Simulation summary

Compound  Functional  VBM of ThOSe relative to InGaP₂ [eV]  CBM of ThOSe relative to InGaP₂ [eV]
ThOSe(001) on top of InGaP₂(001) [zincblende (100)]  r2SCAN+rVV10 with HSE06 band edges  -0.915  -1.38